Computed values

* W4UC4 [P4/m]: DFT (r2SCAN) density of states at the Fermi energy including spin-orbit interaction 0.52 per eV per atom
* Pd12TaLa3 [P4/mmm]: DFT (r2SCAN) density of states at the Fermi energy including spin-orbit interaction 0.16 per eV per atom